{"formula": "SrZnAgSn₂", "sg": "I4̄m2", "xc": "PBEsol", "D(E) averaged from about 0.2 eV below to about 0.2 eV above E_F [states/eV per atom]": 0.239, "unscreened plasma energy averaged over polarisation directions [eV]": 4.539, "Drude ħω_p (ab-plane component) [eV]": 4.821, "free-carrier plasma energy in the c direction [eV]": 3.914, "ρ_0λ averaged over transport directions [10⁻¹⁶ Ω m²]": 21.74, "basal-plane resistivity scaling figure of merit (ρ_0λ) [10⁻¹⁶ Ω m²]": 19.69}
{"formula": "TaCrGe", "sg": "P6̄2m", "xc": "LDA", "D(E) averaged from about 0.2 eV below to about 0.2 eV above E_F [states/eV per atom]": 0.563}
{"formula": "HfN", "case": "(11-20) film, roughly 8 Å in thickness, outermost Hf sites occupied by Zr", "xc": "HSE06", "D(E) averaged from about 0.2 eV below to about 0.2 eV above E_F [states/eV per atom]": 0.238}
{"formula": "TiPtPdZn", "sg": "I4̄m2", "xc": "BLYP", "D(E) averaged from about 0.2 eV below to about 0.2 eV above E_F [states/eV per atom]": 0.733, "average Fermi velocity [10⁵ m/s]": 1.752}
{"formula": "MgZnSn", "sg": "P6₃mc", "xc": "AM05", "D(E) averaged from about 0.2 eV below to about 0.2 eV above E_F [states/eV per atom]": 0.270}
{"formula": "CaPdSi3", "sg": "Cmmm", "xc": "PBEsol", "D(E) averaged from about 0.2 eV below to about 0.2 eV above E_F [states/eV per atom]": 0.326}
{"formula": "Mo₂TiSe₆", "sg": "P3̄1m", "case": "in the Zr₂TiSe₆ lattice", "xc": "SCAN+rVV10", "D(E) averaged from about 0.2 eV below to about 0.2 eV above E_F [states/eV per atom]": 0.562, "spin polarization ratio near the Fermi energy [%]": 98.14, "maximum local spin moment [μ_B]": 1.932}
{"formula": "Ti₃Zn₂Ga", "sg": "P3̄m1", "xc": "r2SCAN+SOC", "D(E) averaged from about 0.2 eV below to about 0.2 eV above E_F [states/eV per atom]": 0.806}
{"formula": "(001) Zr₅S₂ surface", "sg": "C2/c", "case": "film 6.4 angstroms in thickness", "xc": "LDA", "D(E) averaged from about 0.2 eV below to about 0.2 eV above E_F [states/eV per atom]": 0.885}
{"formula": "HfPdAgAl", "sg": "F4̄3m", "xc": "PBEsol", "D(E) averaged from about 0.2 eV below to about 0.2 eV above E_F [states/eV per atom]": 0.395, "average Fermi velocity [10⁵ m/s]": 5.224, "G_Hill [GPa]": 28.54, "Young's modulus (Voigt–Reuss–Hill average) [GPa]": 80.65, "C11 [GPa]": 167.5, "C12 [GPa]": 148.0}
{"formula": "CsVI6", "sg": "C2/m", "xc": "PBEsol", "D(E) averaged from about 0.2 eV below to about 0.2 eV above E_F [states/eV per atom]": 0.858, "spin polarization ratio near the Fermi energy [%]": 56.11, "maximum local spin moment [μ_B]": 1.275}
{"formula": "Hf4N", "sg": "Cmce", "xc": "MS-PBEl", "D(E) averaged from about 0.2 eV below to about 0.2 eV above E_F [states/eV per atom]": 0.560}